First-principles data

NbMoN (niobium molybdenum nitride) (space group P3m1, #156) | LDA | unit cell volume (3 atoms) 37.90 Å³ | volume per atom 12.63 Å³
Li1 Na3 S8 Si2 Zn2 (space group P-4, #81) | r²SCAN | unit cell volume 348.8 Å³ | number of formula units Z 1